Computed values

* Ti2Si in P4/nmm: HSE06 cell volume V 93.25 Å³, number of atoms in the cell 6, volume per atom 15.54 Å³
* FeCo3S8 in R-3: MACE-MPA-0 (machine-learned potential) unit cell volume (hexagonal axes) 483.2 Å³, number of atoms in the cell 36
* rock-salt InSe in Fm-3m: MACE-MPA-0 (machine-learned potential) volume of the unit cell (8 atoms) 211.8 Å³
* AlB2P3 in P-3m1: PBE+D3(BJ) unit-cell volume (12 atoms) 181.7 Å³
* Ag5Y in P4/mmm: HSE06 unit cell volume (6 atoms) 119.4 Å³
* HfZrNi4 in P-3m1: r2SCAN conventional cell volume 163.3 Å³, number of atoms in the cell 12
* MgZrN2 in I41/amd: LDA cell volume (Z = 4) 178.0 Å³
* HfNb2CrC4 in C2/m: HSE06 volume of the conventional unit cell 176.9 Å³, number of formula units Z 2
* Tl3AsS4 in R3m: r2SCAN unit cell volume (hexagonal axes) 652.1 Å³, number of formula units Z 3
* silicon carbide in P21: PBEsol cell volume (Z = 6) 124.4 Å³, volume per atom 10.36 Å³
* Zn5CdSiO8 in Immm: MACE-MPA-0 (machine-learned potential) volume of the unit cell 330.8 Å³, number of formula units Z 2
* MoSn2Se3Te3 in P3m1: SCAN+rVV10 cell volume V (9 atoms) 242.3 Å³
* rock salt europium(II) selenide: B3LYP volume of the conventional unit cell 249.9 Å³, number of atoms in the cell 8
* rutile WO2 in P42/mnm: r²SCAN+D3(BJ) volume of the unit cell 66.21 Å³, number of formula units Z 2, volume per atom 11.04 Å³
* cubic perovskite lanthanum titanium trioxide: MACE-MPA-0 (machine-learned potential) unit-cell volume 62.01 Å³, number of atoms in the cell 5, volume per atom 12.40 Å³
* FrOsF6 in R-3m: r²SCANh volume of the conventional unit cell (hexagonal axes) 470.8 Å³, number of formula units Z 3, volume per atom 19.62 Å³
* TaSi2C3 in P63mc: r2SCAN volume of the conventional unit cell (12 atoms) 139.5 Å³
* Y2Os2I in P-6m2: r2SCAN unit cell volume (Z = 1) 133.9 Å³, volume per atom 26.78 Å³
* rock salt lanthanum monosulfide: r2SCAN conventional cell volume (Z = 4) 204.3 Å³
* LiMnF4 in P42/mmc: r²SCAN+U conventional cell volume (12 atoms) 291.7 Å³
* AgCu2Al3 in P4/mmm: PET-OMat-S (machine-learned potential) volume of the unit cell (6 atoms) 86.99 Å³
* FePtRhGe in F-43m: LDA cell volume (Z = 4) 215.1 Å³
* Fr3Cu3Sb2 in R-3m: PET-MAD-S 1.6 (machine-learned potential) volume of the conventional unit cell (hexagonal axes, Z = 3) 852.0 Å³
* lithium carbodiimide in I4/mmm: PET-OMat-S (machine-learned potential) volume of the unit cell 119.2 Å³, number of formula units Z 2
* indium(I) sulfide in P-3m1: r2SCAN conventional cell volume (3 atoms) 76.66 Å³
* LiAuBr4 in C2/c: HSE06+D3 unit cell volume 618.7 Å³, number of formula units Z 4
* InAlN2 in R-3m: r2SCAN cell volume V (hexagonal axes) 125.3 Å³, number of formula units Z 3, volume per atom 10.44 Å³
* silver(I) selenide in Cmcm: SevenNet-l3i5 (machine-learned potential) (remark: doubtful: it relaxed to a cell whose proportions differ from the given one's by over 8%) conventional cell volume (Z = 4) 301.7 Å³
* CuBiHfS4 in Imma: PET-OMat-S (machine-learned potential) unit-cell volume (28 atoms) 628.9 Å³, volume per atom 22.46 Å³
* LiBa4Ga5Se12 in P-421c: r2SCAN cell volume V 1234 Å³, number of formula units Z 2
* VO(NO3)3 in P21/c: r²SCAN+rVV10 unit cell volume 687.1 Å³, number of formula units Z 4, volume per atom 12.27 Å³
* rhodium metal: PBEsol conventional cell volume (4 atoms) 54.00 Å³